{"formula": "CuNi2Mn3(PO4)6", "sg": "No. 1", "xc": "r2SCAN+U", "m(Cu) [μB]": 0.80}
{"formula": "CsPuGeS3", "sg": "No. 11", "xc": "r2SCAN+rVV10", "m(Pu) [μB]": 4.70}
{"formula": "VNi5Pt2", "sg": "No. 55", "xc": "DFT-r2SCAN", "m(V) [μB]": -0.67, "m(Pt) [μB]": 0.17}
{"formula": "LaMn4P12", "sg": "No. 204", "xc": "DFT-r2SCAN", "m(La) [μB]": -0.16, "m(Mn) [μB]": 1.55, "m(P) [μB]": -0.07}
{"formula": "Cs3As2", "sg": "No. 15", "xc": "r2SCAN+rVV10", "m(As) [μB]": 0.16}
{"formula": "Np2O2Br5", "sg": "C2/m", "xc": "r2SCAN+U", "m(Np) [μB]": 2.22, "m(O) [μB]": -0.15}
{"formula": "CaYNiS3", "sg": "No. 63", "xc": "DFT-r2SCAN", "m(Ni) [μB]": 0.83}
{"formula": "Fe5Co2", "sg": "No. 12", "xc": "DFT-r2SCAN", "m(Co) [μB]": 2.03}